Simulation summary

DFT-r2SCAN predicts that WIr2 [Pnma] has a bulk modulus of 370 GPa. DFT-r2SCAN predicts that MnIr5 [P2/m] has a bulk modulus of 313 GPa. DFT-r2SCAN predicts that Ba2OsH6 [Fm-3m] has a bulk modulus of 46 GPa. DFT-r2SCAN predicts that Cu2MnSnSe2S2 [C2] has a bulk modulus of 66 GPa.